Simulation summary

formula & symmetry & system & functional & remark & result \\
\hline
AlIn$_{4}$N$_{2}$Sb$_{3}$ & R3m & - & r2SCAN+D3(BJ)-ATM & doubtful & density of states within about 0.2 eV of the Fermi level 0.170 states/eV per atom \\
Bi$_{2}$LaCs$_{3}$Se$_{6}$ & C2/m & - & r2SCAN+rVV10 & - & calculated least direct gap 2.31 eV; calculated band gap with spin-orbit coupling 1.74 eV \\
Ca$_{2}$O$_{2}$F$_{5}$ & Cmmm & - & r²SCAN & - & volume 15 Å³ per atom \\
GaBi$_{25}$O$_{39}$ & P1 & F incorporated on the O sublattice, position 1a, x/a = 0.97, y/b = 0.59, z/c = 0.1 & r2SCAN with HSE06 band edges & - & transition level above valence band (+1/-1) 3.02 eV; transition level below conduction band (+1/-1) 0.41 eV \\